Computed values

Task: estimate the r²SCAN result for K1 O6 Pb1 Ta1 Ti1 (R3m, #160).
Answer: formation energy -2.71 eV/atom